First-principles data

At the r2SCAN meta-GGA level, Sr2Ca3Si7 in P-62m shows an average interband ε₂ between 800 and 2500 nm of 15. At the HSE06 + SOC level, Nb3TeI7 in P3m1 shows a ratio of a-axis electrical conductivity to relaxation time at 600 K without doping of 9.6e-05 ×10¹⁸ per Ω m s, a ratio of a-axis electrical conductivity to relaxation time at 900 K without doping of 0.0050 ×10¹⁸ per Ω m s, an undoped conductivity σ along lattice vector c divided by scattering time τ at 600 K of 0.00021 ×10¹⁸ per Ω m s and an undoped conductivity σ along lattice vector c divided by scattering time τ at 900 K of 0.013 ×10¹⁸ per Ω m s. At the r²SCAN, Reuss's bound at 300 K level, LaNiAsO6 in P-6c2 shows a r2SCAN Reuss-averaged bulk modulus at 300 K of 160.1 GPa. At the r²SCAN+rVV10 with HSE06 band edges level, SrAgP(0001) grown on TiO2(100) (P4_2/mnm), fit 2 shows a valence-band offset (SrAgP minus TiO2) of 3.19 eV and a conduction-band offset (SrAgP minus TiO2) of 0.757 eV. According to optPBE-vdW, Sn3GeS2Se6 in P3m1 has an average volume per atom of 26.0 Å³ per atom. According to r2SCAN meta-GGA, the thiospinel NiRh2S4 (111) surface (terminated by a half layer of Rh, with Ni beneath) has an E_surf of 1.00 J m-2. According to r²SCAN+rVV10, corrected for spin-orbit coupling, La4FeSb2S10 in Pbcm has an enthalpy of formation of -1.67 eV per atom. At the r2SCAN meta-GGA level, ScCuGa2 in Pnma shows a Sc 3d PDOS at E_F (states/eV/Sc atom) of 0.80, a Cu 3d PDOS at E_F (states/eV/Cu atom) of 0.091, a Ga 4s PDOS at E_F (states/eV/Ga atom) of 0.030 and a Ga 4p PDOS at E_F (states/eV/Ga atom) of 0.19. According to r²SCAN+rVV10, La4NSe2S in P2/m has a Se 4p PDOS per atom integrated over occupied states of 4.5, an E_F-referenced center of mass of the occupied Se 4p partial DOS of -3.97 eV, a S 3p PDOS per atom integrated over occupied states of 4.4 and an E_F-referenced center of mass of the occupied S 3p partial DOS of -4.70 eV. According to r²SCAN+rVV10, Cs2Ca2InCl7 in I4/mmm has an in-plane electron effective mass m*_ab of 0.94 m_e and an effective electron mass in the c direction of 3.1 m_e. At the DD-r²SCANH with spin-orbit coupling level, SrWSiN4 in Pca2_1 shows a theoretical energy band gap of 4.51 eV. At the r2SCAN meta-GGA level, Y4ZnGe3 in Pmm2 shows an E_above_hull of 62 meV/atom, a cohesive energy of 4.56 eV per atom and a calculated density of 5.75 g cm⁻³. According to r²SCAN+U, Bi3FeO6 in Cmc21 has a maximum local magnetic moment of 3.71 μB, a magnetization of 0.00 T and an energy of the lowest non-ferromagnetic order relative to the ferromagnetic state of -3 meV per magnetic atom. At the HSE06 hybrid DFT level, FrRuF6 in R-3 shows a theoretical energy band gap of 3.83 eV. At the r²SCAN+rVV10 level, NaBa4Sb3O in I4/mcm shows an E_above_hull of 0.0 meV/atom, a cohesive energy of 3.93 eV per atom, a calculated density of 5.09 g cm⁻³ and a SOC-corrected formation energy of -1.566 eV per atom. At the r2SCAN meta-GGA level, AgPtO3 in R-3 shows a main component V_zz of the EFG tensor at Ag of 0.85 ×10²¹ V/m², a (V_xx − V_yy)/V_zz at the Ag site of 0.00, a main component V_zz of the EFG tensor at O of -11.6 ×10²¹ V/m², a (V_xx − V_yy)/V_zz at the O site of 0.22, a magnitude of the O quadrupole coupling constant of 7.17 MHz and a max. NQR freq. (O) of 2.13 MHz. According to r2SCAN meta-GGA, Sc3Rh3Ge2Si in P-62m has a bare conduction-electron plasma energy E_p of 4.22 eV, a minimum principal-axis bare plasma energy ħω_p,min of 1.57 eV, a lowest bulk plasmon energy of 7.66 eV, a solar-weighted absorptance of an optically thick sample of 44 %, a T_vis of a 10 nm film of 32 % and an energy width ΔE of the hyperbolic window of 0.62 eV. According to r2SCAN meta-GGA, Sr5(AsO4)3Cl in P63/m has a frequency of the highest polar LO mode of 876 cm^-1. At the r2SCAN meta-GGA level, La2ScPd4Sn3 in P-4m2 shows a shortest Pd–Sn bond length of 2.60 Å, a shortest Sc–Pd bond length of 2.71 Å and a shortest La–Pd bond length of 3.42 Å. According to r²SCAN+rVV10, Sr3ScP3 in Pnma (at 600 K) has a κ_L ∥ a (within one 100 nm grain) of 0.72 W/(m·K), a κ_L along b in a single 100 nm grain of 1.4 W/(m·K) and a c-axis lattice thermal conductivity of a single 100 nm grain of 0.93 W/(m·K). At the r2SCAN meta-GGA level, KScSSe in R3m shows a Hill-averaged shear modulus G_H of 31.67 GPa, a Young's modulus (Voigt–Reuss–Hill average) of 78.22 GPa, an elastic stiffness constant C11 of 97.51 GPa, an elastic stiffness constant C12 of 27.21 GPa and an elastic stiffness constant C13 of 26.55 GPa. At the r2SCAN meta-GGA level, Ti12Al3Sb in Pmmm shows an absolute local spin moment on Ti including SOC of 0.76 μB and a net μ_spin (SOC) of 13.53 μB per formula unit. According to PET-OMAD-S (machine-learned potential), NbWMo4 in Cmm2 has a lowest zone-center optical phonon frequency (negative if imaginary) of 65.37 cm^-1. According to r²SCAN+rVV10 with HSE06 band edges, substitutional magnesium on the beryllium site in alpha-beryllium chloride (in the growth that favours it most) has a formation energy with the Fermi level at midgap of 0.76 eV.